| crystal | symmetry | method | result |
|---|---|---|---|
| potassium tellurite | P-3 | PBEsol | volume of the conventional unit cell (Z = 2) 238.5 Å³; volume per atom 19.88 Å³ |
| HfZr2N | Immm | MACE-MPA-0 (machine-learned potential) | volume of the conventional unit cell (Z = 2) 145.4 Å³; volume per atom 18.18 Å³ |
| AlGaN2 | P3m1 | PBE | volume of the conventional unit cell 44.80 Å³; number of formula units Z 1 |
| TiZrCN | P4mm | PBEsol | volume of the conventional unit cell 88.34 Å³; number of formula units Z 2; volume per atom 11.04 Å³ |